Calculated properties

Calculations on Al (space group Fm-3m) with HSE06 hybrid DFT yield a theoretical band gap of 0.0 eV. When it is measured, the band gap is 0 eV (a metal, no gap).